{"compound": "Zr6InSn (10-11) surface", "space_group": "P-6m2", "system": "terminated by ZrSn over ZrIn", "method": "DFT (r2SCAN)", "E_vac − EF [eV]": 3.86}
{"compound": "BeCdSn2As4 (1 0 1) surface", "space_group": "I-4", "system": "terminated by a half-occupied layer of Cd over As", "method": "r²SCAN+rVV10", "E_vac − EF [eV]": 4.80}
{"compound": "Sc3RuRh2Ga3", "space_group": "P-62m", "system": "(10-10) surface, 6.3 Å film", "method": "r²SCAN+SOC", "E_vac − EF [eV]": 3.78}
{"compound": "Ni5InP (1 0 1) surface", "space_group": "P4/mmm", "system": "terminated by a half-occupied layer of Ni over Ni and Ni", "method": "DFT (r2SCAN)", "E_vac − EF [eV]": 4.30}
{"compound": "Ba3Ca (11-20) surface", "space_group": "P-6m2", "system": "6.3 Å film", "method": "vdW-DF3-opt2", "remark": "doubtful: a label or description may not fit the structure that was computed", "E_vac − EF [eV]": 2.60}
{"compound": "Ca2PdZn2 (0 1 1) surface", "space_group": "Immm", "system": "terminated by Ca over Zn", "method": "DFT (r2SCAN)", "E_vac − EF [eV]": 2.73}
{"compound": "CuPt3O4 (1 0 1) surface", "space_group": "Cmmm", "method": "r²SCAN+rVV10", "E_vac − EF [eV]": 5.82}
{"compound": "Ni2Si3 (10-10) surface", "space_group": "P63/mmc", "system": "no spin", "method": "DFT (r2SCAN)", "E_vac − EF [eV]": 4.89}
{"compound": "Zr8Si (1 0 1) surface", "space_group": "I4/mmm", "system": "terminated by 3 Zr over 3 Zr", "method": "DFT (r2SCAN)", "E_vac − EF [eV]": 3.47}
{"compound": "MnCoSb (1 1 1) surface", "space_group": "Fm-3m", "system": "terminated by 4 Mn over Co", "method": "DFT (r2SCAN)", "E_vac − EF [eV]": 3.68}
{"compound": "Cr2FeP3 (1 0 1) surface", "space_group": "Pnma", "method": "DFT (r2SCAN)", "E_vac − EF [eV]": 4.65}
{"compound": "Sc2Pt3Si2", "space_group": "Pbam", "system": "(100) surface, ending in Pt over Sc", "method": "DFT (r2SCAN)", "E_vac − EF [eV]": 4.04}
{"compound": "Mg2Sc2Pt3 (10-11) surface", "space_group": "R-3m", "system": "11.6 Å film", "method": "r²SCAN+SOC", "E_vac − EF [eV]": 2.94}
{"compound": "Ca3LaIr (0 0 1) surface", "space_group": "C2/m", "system": "terminated by Ca over La", "method": "DFT (r2SCAN)", "E_vac − EF [eV]": 2.73}
{"compound": "Pd8Al21 (1 0 0) surface", "space_group": "I41/a", "system": "terminated by Al over Al and PdAl3", "method": "DFT (r2SCAN)", "E_vac − EF [eV]": 4.35}
{"compound": "Ru3Rh (1 0 0) surface", "space_group": "Imm2", "system": "8.1 Å film", "method": "DFT (r2SCAN)", "E_vac − EF [eV]": 4.43}
{"compound": "ZrTaOs (1 0 3) surface", "space_group": "Imma", "method": "DFT (r2SCAN)", "E_vac − EF [eV]": 3.92}
{"compound": "VTc2Sb (2 1 0) surface", "space_group": "Fm-3m", "method": "r²SCAN+rVV10", "E_vac − EF [eV]": 4.40}
{"compound": "LaRu4Sb12 (1 0 0) surface", "space_group": "Im-3", "system": "terminated by 4 Sb over 4 Ru", "method": "DFT (r2SCAN)", "E_vac − EF [eV]": 4.64}
{"compound": "Hf2ZnIn", "system": "thin (110)-oriented layer, about 8 Å thick", "method": "DFT (PBEsol)", "E_vac − EF [eV]": 3.98}
{"compound": "Ti4Sn (0 1 0) surface", "space_group": "P21/m", "method": "DFT (r2SCAN)", "E_vac − EF [eV]": 4.14}
{"compound": "Ru2FeSi (2 1 1) surface", "space_group": "Fm-3m", "method": "DFT (PBEsol)", "E_vac − EF [eV]": 4.52}
{"compound": "Rh2CoSe6", "system": "thin (100)-oriented layer, about 9 Å thick (on the ordered crystal's own axes)", "method": "DFT (PBEsol)", "E_vac − EF [eV]": 4.97}
{"compound": "Y4Ga2O (0 0 1) surface", "space_group": "I4/mmm", "method": "DFT (r2SCAN)", "E_vac − EF [eV]": 2.95}